Q: What does r2SCAN with HSE06 band edges give for tin at the bismuth position in BiGaTeO₆ (P312, No. 149) (remark: further charges may be stable)?
A: The emission width at 300 K (hole capture at charge -1) is 0.57 eV.

Q: What does r2SCAN with HSE06 band edges give for thulium at the copper position in wurtzite-stannite CZSiS?
A: The emission width at 300 K (hole capture at charge 0) is 0.47 eV.

Q: What does r2SCAN with HSE06 band edges give for Ta on Hf's site in Ba3HfF10 (Cmcm)?
A: The emission width at 300 K (hole capture at charge 0) is 0.74 eV.

Q: What does r2SCAN with HSE06 band edges give for a hydrogen interstitial defect in triclinic magnesium pyrovanadate (remark: further charges may be stable)?
A: The emission width at 300 K (hole capture at charge 0) is 0.74 eV.

Task: estimate the r2SCAN with HSE06 band edges result for Sr vacancy in Sr3ZnPdO6 (R-3c).
Answer: emission width at 300 K (electron capture at charge -1) 0.52 eV

Q: What does r2SCAN+rVV10 with HSE06 band edges give for N on Te's site in GaTeCl (Pnnm) (remark: further charges may be stable)?
A: The emission width at 300 K (electron capture at charge 0) is 0.42 eV.

Q: What does HSE06 give for nitrogen at the sulfur position in hexagonal cadmium(II) sulfide?
A: The emission width at 300 K (electron capture at charge 0) is 0.42 eV.

Q: What does r2SCAN with HSE06 band edges give for chlorine at the oxygen position in copper tungsten oxide Cu₂WO₄ (P-1, No. 2) (site multiplicity 2, Wyckoff letter i, coordinates 0.49, 0.45, 0.66)?
A: The emission width at 300 K (hole capture at charge 0) is 0.37 eV.

Task: estimate the HSE06 result for chlorine at the oxygen position in yttrium scandium oxide YSc₃O₆ (Ia-3, No. 206) (remark: further charges may be stable).
Answer: emission width at 300 K (hole capture at charge 0) 0.68 eV

Q: What does r2SCAN with HSE06 band edges give for aluminum at the carbon position in 8H-carborundum (2b site (1/3, 2/3, 0.22)) (remark: further charges may be stable)?
A: The emission width at 300 K (hole capture at charge -1) is 0.41 eV.

Q: What does r2SCAN with HSE06 band edges give for sulfur at the nitrogen position in SrWON₂ (P1, No. 1) (Wyckoff position 1a (0.26, 0.71, 0.74)) (remark: further charges may be stable)?
A: The emission width at 300 K (hole capture at charge -1) is 0.28 eV.

Q: What does r2SCAN+rVV10 with HSE06 band edges give for the cesium vacancy in cesium telluride Cs₂Te₃ (Cmc2₁, No. 36) (Wyckoff position 4a (0, 0.08, 0))?
A: The emission width at 300 K (electron capture at charge 0) is 0.22 eV.

Task: estimate the r2SCAN with HSE06 band edges result for N on S's site in RbAg3S2 (C2/m) (site 4i at 0.48 0 0.77).
Answer: emission width at 300 K (hole capture at charge -1) 0.39 eV

Q: What does r2SCAN with HSE06 band edges give for a hydrogen interstitial defect in majindeite (Mg₂Mo₃O₈)?
A: The emission width at 300 K (hole capture at charge 0) is 0.48 eV.

Q: What does r2SCAN+rVV10 with HSE06 band edges give for Si on As's site in SiAs4Se8 (F-43m)?
A: The emission width at 300 K (hole capture at charge -1) is 0.27 eV.

Task: estimate the r2SCAN with HSE06 band edges result for gadolinium at the magnesium position in ordered MgSe₀.₅S₀.₅ (P3m1, No. 156) (Wyckoff position 1a (0, 0, 0)) (remark: further charges may be stable).
Answer: emission width at 300 K (hole capture at charge 0) 0.37 eV